DFT results

Crystal, Symmetry, System, Functional, Result, measured
CsSnFBr2, No. 11, under an applied pressure of 1.5 GPa, GGA-PBEsol, frequency of the lowest Γ-point optical mode (negative values denote imaginary frequencies) 37.98 cm^-1, -
CdHg5S2Te4, No. 156, -, PET-OMat-S (machine-learned potential), frequency of the lowest Γ-point optical mode (negative values denote imaginary frequencies) 14.46 cm^-1, -
delafossite CuAlO2, No. 166, +1% uniaxial strain parallel to [0001], r2SCAN meta-GGA, "frequency of the lowest Γ-point optical mode (negative values denote imaginary frequencies) 155.6 cm^-1; average κ_L at room temperature 64.20 W m-1 K-1; phonon thermal conductivity κ_ph in the plane normal to c at room temperature 58.35 W m-1 K-1; κ_ph ∥ c at room temperature 75.88 W m-1 K-1; mean phonon thermal conductivity κ_ph at room temperature, excluding phonon-isotope scattering 65.04 W m-1 K-1", "unstrained CuAlO2 (delafossite, R-3m): thermal conductivity 3.5 W/(m K) (298 K), thermal conductivity 3.5 W/(m K) (298 K, bulk material)"
FePd, No. 141, +0.5% (001) biaxial strain, GGA-PBEsol, frequency of the lowest Γ-point optical mode (negative values denote imaginary frequencies) 165.8 cm^-1, -
Au3Cu5, No. 65, -1.2% (001) biaxial strain, r2SCAN meta-GGA, frequency of the lowest Γ-point optical mode (negative values denote imaginary frequencies) 57.63 cm^-1, -
SrCaSb4, P-1, +1% biaxial strain in the (001) plane, PET-OMat-S (machine-learned potential), frequency of the lowest Γ-point optical mode (negative values denote imaginary frequencies) 35.47 cm^-1, -
Ta3S2, I4/mmm, -, r2SCAN+D3(BJ), frequency of the lowest Γ-point optical mode (negative values denote imaginary frequencies) 63.69 cm^-1, -
C4H4GaI3N2, No. 2, -, rVV10, frequency of the lowest Γ-point optical mode (negative values denote imaginary frequencies) 19.87 cm^-1, -
VIr3, No. 221, -, HSE06 hybrid DFT, frequency of the lowest Γ-point optical mode (negative values denote imaginary frequencies) 118.0 cm^-1, -
Li2PbO3, No. 15, -, GGA-PBEsol, "frequency of the lowest Γ-point optical mode (negative values denote imaginary frequencies) 58.30 cm^-1; average κ_L at room temperature 5.923 W m-1 K-1; mean phonon thermal conductivity κ_ph at room temperature, excluding phonon-isotope scattering 5.941 W m-1 K-1", -
Ti4Ru3Cu, Pmmm, on the lattice of Ti4Co3Cu, r2SCAN meta-GGA, frequency of the lowest Γ-point optical mode (negative values denote imaginary frequencies) 78.72 cm^-1, -
HgHfPd, No. 129, -, HSE06 hybrid DFT, frequency of the lowest Γ-point optical mode (negative values denote imaginary frequencies) 54.71 cm^-1, -
SrBi2O6, No. 162, +3% (10-10) biaxial strain, HSE06 hybrid DFT, frequency of the lowest Γ-point optical mode (negative values denote imaginary frequencies) 86.40 cm^-1, -
HgZnS2, I-42d, at 4.5 GPa, DFT-LDA, frequency of the lowest Γ-point optical mode (negative values denote imaginary frequencies) -27.97 cm^-1, -
ordered Ga0.5Al0.5P, No. 166, +1% (0001) biaxial strain, GGA-PBEsol, frequency of the lowest Γ-point optical mode (negative values denote imaginary frequencies) 57.85 cm^-1, -
Rb4MgP2, No. 166, -, MACE-MPA-0 (machine-learned potential), frequency of the lowest Γ-point optical mode (negative values denote imaginary frequencies) 34.74 cm^-1, -
Sc5Al3N8, Immm, -, r2SCAN meta-GGA, frequency of the lowest Γ-point optical mode (negative values denote imaginary frequencies) 19.08 cm^-1, -
Bi3AsSe6, No. 160, "(0001) plane strained biaxially by +2%, remaining dimensions unchanged", SevenNet-0+D3(BJ) (machine-learned potential), frequency of the lowest Γ-point optical mode (negative values denote imaginary frequencies) -71.07 cm^-1, -
Cs3TaSe2Po2, Fmm2, -, HSE06 hybrid DFT, frequency of the lowest Γ-point optical mode (negative values denote imaginary frequencies) 25.83 cm^-1, -
Ta10MoW, C2/m, -1.5% biaxial strain in the (001) plane, r2SCAN meta-GGA, frequency of the lowest Γ-point optical mode (negative values denote imaginary frequencies) 75.72 cm^-1, -
In6PAs3Sb2, P-4m2, -, GGA-PBEsol, "frequency of the lowest Γ-point optical mode (negative values denote imaginary frequencies) 32.32 cm^-1; average κ_L at room temperature 9.777 W m-1 K-1; phonon thermal conductivity κ_ph in the plane normal to c at room temperature 10.90 W m-1 K-1; κ_ph ∥ c at room temperature 7.529 W m-1 K-1; mean phonon thermal conductivity κ_ph at room temperature, excluding phonon-isotope scattering 9.806 W m-1 K-1", -
Ba2ScO3F, No. 129, "uniaxial [001] strain of -2.4%, laterally clamped", PET-OMat-S (machine-learned potential), frequency of the lowest Γ-point optical mode (negative values denote imaginary frequencies) 40.29 cm^-1, -
Rb2CdGeSe4, I-42m, -, r2SCAN meta-GGA, frequency of the lowest Γ-point optical mode (negative values denote imaginary frequencies) 52.79 cm^-1; mean electronic dielectric constant ε_∞ 4.848; static refractive index n(0) averaged over directions 2.202; birefringence (n_e − n_o) 0.303, -
titanite-type CaGe2O5, No. 15, -3% uniaxial strain parallel to [010], r2SCAN meta-GGA, frequency of the lowest Γ-point optical mode (negative values denote imaginary frequencies) 87.61 cm^-1; mean electronic dielectric constant ε_∞ 3.513; static refractive index n(0) averaged over directions 1.874, -
ScNbCo4, No. 216, -, optPBE-vdW, frequency of the lowest Γ-point optical mode (negative values denote imaginary frequencies) 60.82 cm^-1, -
Cu3Ga, No. 225, -, PET-OMat-S (machine-learned potential), frequency of the lowest Γ-point optical mode (negative values denote imaginary frequencies) 146.6 cm^-1, -
Y2ZrN3, P-3m1, -, HSE12s, frequency of the lowest Γ-point optical mode (negative values denote imaginary frequencies) 135.9 cm^-1, -
IrPdCuGa, F-43m, -2% biaxial strain in the (001) plane, PET-MAD-S 1.6 (machine-learned potential), frequency of the lowest Γ-point optical mode (negative values denote imaginary frequencies) 136.9 cm^-1, -
RhB2, No. 59, -, GGA-PBEsol, frequency of the lowest Γ-point optical mode (negative values denote imaginary frequencies) 93.28 cm^-1, -
CaRh2TlSi, No. 107, under an applied pressure of 5 GPa, r2SCAN meta-GGA, frequency of the lowest Γ-point optical mode (negative values denote imaginary frequencies) 106.8 cm^-1, -
L12-ordered Au3Cu, -, strained +1.2% in shear between [110] and [001], EAM (force field), frequency of the lowest Γ-point optical mode (negative values denote imaginary frequencies) 82.46 cm^-1, -
ordered Mg0.5Cd0.5H2F4, No. 22, -, SevenNet-0+D3(BJ) (machine-learned potential), frequency of the lowest Γ-point optical mode (negative values denote imaginary frequencies) 62.67 cm^-1, -